Calculated properties

## NiAs-type PtSn [P63/mmc]
r2SCAN results
upper limit of the phonon spectrum: 201 cm⁻¹
average phonon frequency: 116 cm⁻¹
Debye temperature Θ_D based on the mean phonon frequency ⟨ω⟩: 223 K
largest frequency gap in the phonon band structure: 0 cm⁻¹
vibrational zero-point energy: 21.6 meV atom⁻¹
gravimetric heat capacity at constant volume (298 K): 0.154 J g⁻¹ K⁻¹

## Ga1 In3 S1 Se3 [Pmc21, #26], 2D sheet, 2 ML
r2SCAN+D4 results
energy of cleavage: 0.22 J m-2

## Hf3 Zn11 [Immm, #71]
r2SCAN results
mean Hf Bader volume: 15.6 Å³
mean Zn Bader volume: 15.5 Å³

## O6 Sn1 Sr2 Y1 [P21/c, #14]
HSE06 results
size of the largest magnetic moment inside any oxygen atomic sphere: 0.24 μB